Simulation summary

Sr3Ga2O6 (I4/mmm) / PBEsol (remark: without LO-TO splitting) / highest optical phonon frequency at Γ: 635 cm^-1
Ta₂CrCo (P4/mmm, #123) / HSE06 (remark: without LO-TO splitting) / highest optical phonon frequency at Γ: 318 cm^-1
Ag2HgSnSe2S2 (Fmm2) / r2SCAN+rVV10 (remark: without LO-TO splitting) / highest optical phonon frequency at Γ: 321 cm^-1
narsarsukite (Na₂TiSi₄O₁₁) / r2SCAN (remark: has imaginary modes; without LO-TO splitting) / highest optical phonon frequency at Γ: 1128 cm^-1
Al3Ga2PAs4 (Imm2) / HSE12 (remark: without LO-TO splitting) / highest optical phonon frequency at Γ: 434 cm^-1
HgMoO₄ (P2/c, #13) / SevenNet-l3i5 (machine-learned potential) (remark: without LO-TO splitting) / highest optical phonon frequency at Γ: 824 cm^-1
TiO (P6̄m2, #187) / PBEsol (remark: without LO-TO splitting) / highest optical phonon frequency at Γ: 525 cm^-1
Pb₅ZnS₃Te₃ (P3m1, #156) / SevenNet-l3i5 (machine-learned potential) (remark: without LO-TO splitting) / highest optical phonon frequency at Γ: 213 cm^-1
LaYSe₃ (Pnma, #62) / PBEsol (remark: without LO-TO splitting) / highest optical phonon frequency at Γ: 210 cm^-1
Ba₂LaTaSe₆ (R3̄, #148) / r2SCAN+D3(BJ) (remark: without LO-TO splitting) / highest optical phonon frequency at Γ: 255 cm^-1
tetragonal CHN / rVV10 (remark: without LO-TO splitting) / highest optical phonon frequency at Γ: 3138 cm^-1
Cd2GeSiAs4 (I-4) / HSE06 (remark: without LO-TO splitting) / highest optical phonon frequency at Γ: 385 cm^-1
1T-HfTe₂ / optB88-vdW (remark: without LO-TO splitting) / highest optical phonon frequency at Γ: 165 cm^-1
Rb₂CuTaSe₄ (Fddd, #70) / r2SCAN+rVV10 (remark: without LO-TO splitting) / highest optical phonon frequency at Γ: 293 cm^-1
NBrCl (P1̄, #2) / r2SCAN+D3(BJ) (remark: without LO-TO splitting) / highest optical phonon frequency at Γ: 2404 cm^-1
Pr(SO₄)Cl (P2₁/c, #14) / r2SCAN (remark: without LO-TO splitting) / highest optical phonon frequency at Γ: 1224 cm^-1
TaZr₂ (P6/mmm, #191) / r2SCAN (remark: without LO-TO splitting) / highest optical phonon frequency at Γ: 181 cm^-1
TaRh₂Al (P4/mmm, #123) / PBEsol (remark: without LO-TO splitting) / highest optical phonon frequency at Γ: 339 cm^-1
MgTeO₄ (I4̄, #82) / HISS (remark: without LO-TO splitting) / highest optical phonon frequency at Γ: 954 cm^-1
Ba₂BiVO₆ (Cmc2₁, #36) / r2SCAN (remark: without LO-TO splitting) / highest optical phonon frequency at Γ: 842 cm^-1
elpasolite-type (NH₄)₂NaFeF₆ / r2SCAN+U (remark: has imaginary modes; without LO-TO splitting) / highest optical phonon frequency at Γ: 3495 cm^-1
InGa₅BAs₇ (R3m, #160) / r2SCAN (remark: without LO-TO splitting) / highest optical phonon frequency at Γ: 625 cm^-1
MgIr₂Sn₂ (P3̄m1, #164) / MACE-MPA-0 (machine-learned potential) (remark: without LO-TO splitting) / highest optical phonon frequency at Γ: 270 cm^-1
InGa₄P₃Sb₂ (R3m, #160) / r2SCAN (remark: without LO-TO splitting) / highest optical phonon frequency at Γ: 360 cm^-1
C15 NbCo₂ (Fd3̄m, #227), uniaxially strained by +3% along [111], zero transverse strain / r2SCAN (remark: without LO-TO splitting) / highest optical phonon frequency at Γ: 339 cm^-1
LiRh2Ga (Fm-3m) / GAM (remark: without LO-TO splitting) / highest optical phonon frequency at Γ: 456 cm^-1
TaRhCu₂Ni₂ (Imm2, #44) / PET-OMat-S (machine-learned potential) (remark: without LO-TO splitting) / highest optical phonon frequency at Γ: 409 cm^-1
In3AlSb4 (R3m) / PBEsol (remark: without LO-TO splitting) / highest optical phonon frequency at Γ: 305 cm^-1
In₆N₂P₃As (P3m1, #156) / MACE-MPA-0 (machine-learned potential) (remark: without LO-TO splitting) / highest optical phonon frequency at Γ: 498 cm^-1
LaCuMgS₃ (P2₁/m, #11) / r2SCAN (remark: without LO-TO splitting) / highest optical phonon frequency at Γ: 312 cm^-1
YNiGe₂ (Cmcm, #63) / r2SCAN (remark: without LO-TO splitting) / highest optical phonon frequency at Γ: 287 cm^-1
Ta3As (Pm-3n), on the lattice of V3As / HSE06 (remark: without LO-TO splitting) / highest optical phonon frequency at Γ: 362 cm^-1